r2SCAN's bands fitted to HSE06's (with spin-orbit coupling) predicts that BeICl (C2/c) (temperature: 300, bands: hse06, doping: 19) has a signed HSE06+SOC energy gap of the underlying bands (negative = overlap) of 4.94 eV.